{"compound": "K3Cr3TaSe8", "space_group": "R-3m", "method": "r²SCAN+rVV10", "barycentre of the filled part of the Se 4p band referenced to the Fermi energy [eV]": -3.54}
{"compound": "Ca3STe2", "space_group": "P-3m1, #164", "method": "MS-B86bl", "formation energy [eV atom⁻¹]": -1.81}
{"compound": "cubic TaC(100)/tetragonal SnO2(100)", "method": "r²SCAN+rVV10", "remark": "this method failed a lab check: work of separation", "work of separation per unit area [J/m²]": 1.86}
{"compound": "Hf5Rh6In", "space_group": "Immm", "method": "r²SCAN", "formation energy [eV atom⁻¹]": -0.88}
{"compound": "silver chromium fluoride (Ag2CrF6)", "space_group": "P321, #150", "method": "HSE", "calculated electronic band gap [eV]": 0.08}
{"compound": "BaO", "space_group": "P63/m", "method": "HSE", "calculated electronic band gap [eV]": 2.43, "experiment": "BaO (Fm-3m): band gap 4.2 eV (single crystal)"}
{"compound": "(H3O)2ZrF6", "space_group": "C2/c, #15", "system": "holes", "method": "HSE06 + spin-orbit coupling", "remark": "The holes are so heavy that they may hop rather than move in bands, which the calculation assumes", "peak τ-scaled power factor σS²/τ at 300 K [×10¹⁰ W/(m K² s)]": 7.2, "peak τ-scaled power factor σS²/τ at 600 K [×10¹⁰ W/(m K² s)]": 7.4, "peak τ-scaled power factor σS²/τ at 900 K [×10¹⁰ W/(m K² s)]": 7.1}
{"compound": "ordered Ba0.5Sr0.5S", "space_group": "R3m, #160", "method": "r²SCAN+rVV10", "CBM effective mass [m₀]": 0.61}
{"compound": "Pb2IF3", "space_group": "Cmcm", "method": "r²SCAN", "avg. Bader charge (Pb) [e]": 1.48, "avg. Bader charge (I) [e]": -0.67, "avg. Bader charge (F) [e]": -0.77}
{"compound": "Co3NiSn2", "space_group": "P-3", "method": "r²SCAN", "atomic volume [Å³/atom]": 15.4}
{"compound": "strontium ytterbium arsenide (Sr3Yb2As3)", "space_group": "P63/mcm, #193", "system": "(0001)-oriented surface", "method": "r²SCAN", "r2SCAN energy change on adsorption of NH3 without dissociation [eV]": -0.92}
{"compound": "intermetallic Pt5Al3", "space_group": "Pbam, #55", "method": "r²SCAN", "average on-site force constant of Pt [N/m]": 165, "average on-site force constant of Al [N/m]": 120}
{"compound": "CsKReF6", "space_group": "P-31c", "method": "r²SCAN", "magnetic moment at the Re site [Bohr magnetons]": 1.49, "magnetic moment at the F site [Bohr magnetons]": 0.07}
{"compound": "intermetallic TaW5Mo4", "space_group": "P4/mmm, #123", "system": "+1.5% biaxial strain in the (001) plane", "method": "PET-OMAD-S (machine-learned potential)", "atomic volume [Å³/atom]": 16.0}
{"compound": "ZrFeNi2Pd2", "space_group": "Imm2", "method": "r²SCAN", "formation energy [eV atom⁻¹]": -0.25}
{"compound": "aluminum titanium nitride (AlTi3N4)", "space_group": "Pm-3m, #221", "method": "r²SCAN", "SC gap [meV]": 1.5, "relative spread of SC gap values [%]": 96, "λ_L [nm]": 39, "superconducting coherence length [nm]": 52, "Sommerfeld constant γ including the electron-phonon factor (1 + λ) [mJ/(K² mol of formula units)]": 12, "electronic density of states N(E_F) for both spin directions [per eV per atom]": 0.37}